First-principles data

Crystal  Space group  Method  Result
TiV2NbO8  C222  SevenNet-l3i5 (machine-learned potential)  unit cell volume (Z = 2) 292.9 Å³; volume per atom 12.21 Å³
NbPtSi2  P4/nmm  PET-OMat-S (machine-learned potential)  volume of the unit cell 124.4 Å³; number of formula units Z 2; volume per atom 15.55 Å³
monoclinic RuAsTe  P21  r2SCAN  cell volume 239.2 Å³; number of formula units Z 4
LaPdO3  Pnma  PBE  volume of the conventional unit cell 266.2 Å³; number of atoms in the cell 20; volume per atom 13.31 Å³
hexagonal RuWP2  P63/mmc  PBEsol  volume of the unit cell 112.5 Å³; number of formula units Z 2; volume per atom 14.06 Å³
KSi2Se4  C2/m  r2SCAN+rVV10  cell volume 837.2 Å³; number of atoms in the cell 28
orthorhombic K2TeI2Br2  Fmmm  r2SCAN  cell volume 1107 Å³; number of atoms in the cell 28
NbCo  Pnma  HSE06  unit-cell volume 219.1 Å³; number of formula units Z 8